Na3RbAg2Bi2 [No. 6] / GGA-PBEsol / lowest optical phonon at the zone centre (negative if imaginary): 44.76 cm⁻¹
AuTaF6 [P42/mcm] / GGA-PBEsol (remark: doubtful: the cell is unstable against strain in DFT) / elastic constant C11: 49.59 GPa / elastic constant C12: 39.44 GPa / elastic constant C13: 31.93 GPa / elastic constant C33: 48.73 GPa / elastic constant C44: -7.78 GPa